Calculated properties

Q: What does AM05 give for a substitutional Ga impurity at the In site (next to 12 In) in YIn7 (Fm-3m) (substitution level 1/28)?
A: The density of states within about 0.4 eV of the Fermi energy is 0.471 states/eV per atom.

Q: What does r²SCAN give for HoHSe (P-6m2)?
A: The largest thickness-shear coupling k² is 1.3 %, the highest transverse thin-film piezoelectric coefficient e31,f is 0.41 C/m² and the maximum harvesting FOM (e31,f)²/(ε_0ε_r) is 1.4 GPa.

Task: estimate the r²SCAN result for Ga substituting for Sn (9-fold site) in Ca3Ni2Sn4 (C2/m) (1 in 16).
Answer: substitution energy E_sub -0.05 eV

Q: What does r²SCAN give for LaCu6Ge2 (P4/mmm)?
A: The plasma energy is 5.11 eV, the root-mean-square Fermi velocity is 6.64 ×10⁵ m/s, the resistivity–mean free path product (ρλ) is 13.3 ×10⁻¹⁶ Ω m², the minimum unscreened plasma frequency is 4.94 eV, the ωp,max is 5.45 eV and the ρλ product along the best axis is 12.7 ×10⁻¹⁶ Ω m².

Q: What does r2SCAN with HSE06 band edges give for a substitutional Cl impurity at the O site in PbAs2O6 (P-31m) (remark: further charges may be stable)?
A: The ZPL for capture of a valence-band hole (initial charge state -1) is 2.45 eV, the E_rel (h⁺ capture at q = -1) is 1.41 eV, the mean energy of the phonons coupled to hole capture by a centre of charge -1 is 50 meV, the lower limit on the Huang–Rhys factor for hole capture by a center of charge -1 is 28.2, the classical nonradiative hole-trapping barrier (defect charge -1 before capture) is 0.19 eV and the emission peak energy for radiative hole capture in charge state -1 is 1.04 eV.

Task: estimate the r2SCAN+U result for CuNi3O4 (Cmmm).
Answer: rms vibrational amplitude of copper along a single axis at T = 0 K 0.039 Å, rms vibrational amplitude of nickel along a single axis at T = 0 K 0.038 Å and rms vibrational amplitude of oxygen along a single axis at T = 0 K 0.054 Å

Q: What does r²SCAN give for W3Mo5 (Fmmm)?
A: The density of states within about 0.2 eV of the Fermi energy is 0.515 states/eV per atom.

Task: estimate the r²SCAN result for Ni8Ge2Si (Immm).
Answer: single-crystal elastic constant C44 113 GPa, single-crystal elastic constant C55 97.7 GPa and single-crystal elastic constant C66 115 GPa

Q: What does r2SCAN+rVV10 shifted to the HSE06 gap give for CsRbSb2Se4 (C2)?
A: The theoretical absorption onset relative to the band gap is 0.10 eV, the E_onset (direct absorption, α = 10/μm) is 2.71 eV, the 589 nm absorption coefficient due to k-conserving transitions is 0.00 per μm and the photovoltaic efficiency limit of a 0.5 μm film from direct optical transitions is 16.2 %.

Q: What does r²SCAN give for SrMgAu10 (Pmmm)?
A: The number of 5d electrons per gold atom in filled states is 9.8 and the DOS-weighted average of E − EF over occupied Au 5d states is -4.57 eV.

Task: estimate the r²SCAN result for CaPdAu11 (C2/m).
Answer: number of 4d electrons per palladium atom in filled states 9.5, DOS-weighted average of E − EF over occupied Pd 4d states -2.53 eV, number of 5d electrons per gold atom in filled states 9.8 and DOS-weighted average of E − EF over occupied Au 5d states -4.18 eV

Q: What does r²SCAN give for Yb6IrO12 (R-3)?
A: The ΔEf is -2.94 eV atom⁻¹.

Task: estimate the r²SCAN result for Mn3Zn2Ga2 (C2/m).
Answer: magnetization 1.19 T and DOS spin polarization at EF -22 %

Q: What does TM give for Li2AgAuSnS4 (I222)?
A: The mean atomic volume is 20.4 Å^3/atom.

Q: What does PBEsol+DMFT at 600 K with a fixed double counting, paramagnetic give for In2HfTi2Mo4S14 (P312) (double counting: fixed, bands: pbesol, kelvin: 600)?
A: The PM-state E_gap (DMFT) is 0.0 eV, the mass enhancement m*/m from DFT+DMFT is 1.37, the DMFT Sommerfeld coefficient per mole of formula units is 20.3 mJ/(mol K²), the largest long-time local moment (z component, paramagnetic DMFT) is 0.38 μ_B and the largest single-axis instantaneous local moment from dynamical mean-field theory is 1.52 μ_B.

Q: What does r2SCAN+rVV10 give for BaInGe2S6 (C2/c)?
A: The single-crystal elastic constant C46 is 8.3 GPa.

Task: estimate the r2SCAN+U result for the (001) facet of strontium metavanadate (Pnma).
Answer: VBM depth below vacuum 7.14 eV

Task: estimate the M05-2X result for TaGaSeCl4 (C2) (-3% axial strain in the [100] direction).
Answer: theoretical VBM–CBM gap 4.74 eV

Q: What does HSE give for a substitutional F impurity at the O site adjacent to a substitutional Li impurity at the Zn site in wurtzite zinc oxide (P63mc) (remark: Li_Zn probably holds its hole too weakly here)?
A: The E_bind (Fermi level in the middle of the gap, isolated defects minus complex) is 0.90 eV and the E_bind (Fermi level at the conduction band minimum, isolated defects minus complex) is 0.90 eV.

Q: What does HSE06+SOC give for p-type conduction in RbAuTe (Pmma)?
A: The maximum PF/τ at 300 K is 13 ×10¹⁰ W/(m K² s), the maximum PF/τ at 600 K is 28 ×10¹⁰ W/(m K² s) and the maximum PF/τ at 900 K is 38 ×10¹⁰ W/(m K² s).

Q: What does r2SCAN+SOC give for Na2BaNb2O7 (Imm2)?
A: The spin splitting of the valence band is 0.00 meV, the conduction-electron spin splitting is 11 meV and the conduction-band spin-splitting coefficient α is 0.17 eV Å.

Task: estimate the r2SCAN+SOC result for germanium monosulfide (P21/m) (remark: The undoped crystal's own electrons and holes change the coefficient by 10 μV/K or more up to 10¹⁹ per cm³ at 600 K and up to 10¹⁹ at 900 K, and the second set's often at heavier doping and lower temperature too. Those values hang on the gap, and on giving electrons and holes the same relaxation time. r2SCAN usually makes a gap too narrow. HSE06 gives these bands a gap of 0.47 eV).
Answer: σ/τ (undoped, 300 K) 0.014 ×10¹⁸ per Ω m s, σ/τ (undoped, 600 K) 0.36 ×10¹⁸ per Ω m s and σ/τ (undoped, 900 K) 1.4 ×10¹⁸ per Ω m s

Task: estimate the r²SCAN result for K3Al2(PO4)3 (Pna21).
Answer: bulk modulus B 34 GPa

Task: estimate the the study of adsorption in HSE06 (starting from r2SCAN's structures) result for the (0001) facet of Nb4AlC2 (P63/mmc).
Answer: ΔE_H* (HSE06) -1.37 eV, ΔE_Cl* (HSE06) -2.79 eV and E_ads(H) − E_ads(Cl) (HSE06) 1.42 eV

Q: What does r²SCAN give for WPd6Cu (P4/mmm)?
A: The DOS at the Fermi level (SOC included) is 0.44 per eV per atom.

Task: estimate the r²SCAN result for InCrS2 (Cm).
Answer: single-crystal elastic constant C44 36.5 GPa, single-crystal elastic constant C55 13.6 GPa, single-crystal elastic constant C66 8.0 GPa, single-crystal elastic constant C15 0.4 GPa, single-crystal elastic constant C25 2.2 GPa and single-crystal elastic constant C35 -2.4 GPa

Task: estimate the r2SCAN+U result for BiNiSbO6 (P42nm).
Answer: magnetization M 0.00 μB per atom

Task: estimate the r²SCAN result for Mg5Cu4 (C2/m).
Answer: number of 3d electrons per copper atom in filled states 9.9 and DOS-weighted average of E − EF over occupied Cu 3d states -3.16 eV

Task: estimate the WC result for InSc (P4/mmm) (remark: doubtful).
Answer: ⟨vF⟩ 2.925 10⁵ m/s

Task: estimate the r2SCAN with HSE06 band edges result for an O vacancy defect in K3B6O10Br (R3m) (Wyckoff site 3a, x = 0, y = 0, z = 0.66) (remark: further charges may be stable).
Answer: zero-phonon line for electron capture in charge state +1 3.51 eV, E_rel (e⁻ capture at q = +1) 2.00 eV, ⟨ħω⟩ (e⁻ capture, initial q = +1) 94 meV, Huang–Rhys factor (lower bound) for electron capture in the +1 charge state 21.2, classical activation energy for non-radiative electron capture by a centre of charge +1 0.29 eV and luminescence peak if a centre of charge +1 captures an electron radiatively 1.51 eV

Q: What does r2SCAN+rVV10 give for La9CSb5O4 (P4/n)?
A: The number of 5s electrons per antimony atom in filled states is 1.5, the DOS-weighted average of E − EF over occupied Sb 5s states is -8.73 eV, the number of 5p electrons per antimony atom in filled states is 3.9, the DOS-weighted average of E − EF over occupied Sb 5p states is -1.85 eV, the number of 2p electrons per oxygen atom in filled states is 4.7 and the DOS-weighted average of E − EF over occupied O 2p states is -4.63 eV.

Q: What does HSE06+SOC give for p-type conduction in SrGa2Te4 (Cccm)?
A: The S (900 K, doping 1e+18 cm⁻³) is 511 uV/K, the S (900 K, doping 1e+19 cm⁻³) is 437 uV/K, the S (900 K, doping 1e+20 cm⁻³) is 251 uV/K and the S (900 K, doping 1e+21 cm⁻³) is 105 uV/K.